At the r2SCAN+rVV10 level, Cd₄HgS₅ (R3m) shows a volume of the conventional unit cell (hexagonal axes) of 754.2 Å³ and a number of atoms in the cell of 30. At the MACE-MPA-0 (machine-learned potential) level, BiNb₂Na₃O₉ (P3̄m1) shows a volume of the conventional unit cell of 202.7 Å³, a number of atoms in the cell of 15 and a volume per atom of 13.51 Å³. At the DFT (PBEsol) level, Ag2AuIn (P4/mmm) shows a volume of the conventional unit cell (4 atoms) of 71.22 Å³. At the r2SCAN+rVV10 level, Al₂CuV (P4/mmm) shows a volume of the conventional unit cell (4 atoms) of 54.04 Å³.